Calculated properties

[r²SCAN] Nd2Ga2Ge (Cmcm): elastic shear modulus = 53 GPa, Young's modulus E = 130 GPa
[r²SCAN] Sr2AlGe (Amm2): elastic shear modulus = 28.7 GPa, Young's modulus E = 68.5 GPa, transverse contraction ratio = 0.19, crystal density = 3.69 g/cc, bulk modulus B = 36.9 GPa, universal anisotropy = 0.17
[r²SCAN] In₂AgSr₈ (C2/m, no. 12): elastic shear modulus = 11.0 GPa, Young's modulus E = 27.6 GPa, transverse contraction ratio = 0.25, crystal density = 3.85 g/cc, bulk modulus B = 18.1 GPa, universal anisotropy = 0.93
[r2SCAN+rVV10] ZnC₂H₆ (P2₁/c, no. 14): elastic shear modulus = 5.2 GPa, Young's modulus E = 13.5 GPa, transverse contraction ratio = 0.29, crystal density = 1.92 g/cc, bulk modulus B = 10.7 GPa, universal anisotropy = 2.3
[r²SCAN] AlTaB (Cmcm, no. 63): elastic shear modulus = 140 GPa, Young's modulus E = 344 GPa
[r²SCAN] PtRh₂Ni (I-4m2, no. 119): elastic shear modulus = 120 GPa, Young's modulus E = 310 GPa, transverse contraction ratio = 0.29, crystal density = 14.2 g/cc, bulk modulus B = 251 GPa, universal anisotropy = 0.49
[r²SCAN] Al₃Cu₂Ni₂Si (Pn-3m, no. 224): elastic shear modulus = 54 GPa, Young's modulus E = 146 GPa
[r2SCAN+U] CuO (cupric oxide) (C2/c, no. 15): elastic shear modulus = 53 GPa, Young's modulus E = 140 GPa
[r²SCAN] Y₈BSe₄S₃ (R-3m, no. 166): elastic shear modulus = 55.8 GPa, Young's modulus E = 137 GPa, transverse contraction ratio = 0.23, crystal density = 5.24 g/cc, bulk modulus B = 85.7 GPa, universal anisotropy = 0.64
[r²SCAN] Ga₂ScLa₃ (Ibam, no. 72): elastic shear modulus = 19.0 GPa, Young's modulus E = 50.1 GPa, transverse contraction ratio = 0.32, crystal density = 5.75 g/cc, bulk modulus B = 45.9 GPa, universal anisotropy = 0.65
[r²SCAN] Al₄NiFe₂ (I4/mmm, no. 139): elastic shear modulus = 82.3 GPa, Young's modulus E = 202 GPa, transverse contraction ratio = 0.23, crystal density = 4.88 g/cc, bulk modulus B = 124 GPa, universal anisotropy = 0.55
[r²SCAN] Al₁₁Ca₃ (Immm, no. 71): elastic shear modulus = 33.6 GPa, Young's modulus E = 85.5 GPa, transverse contraction ratio = 0.27, crystal density = 2.45 g/cc, bulk modulus B = 62.1 GPa, universal anisotropy = 0.12